* Au2ZnBr4 (I-42m): r2SCAN+rVV10 effective mass of electrons 0.23 mₑ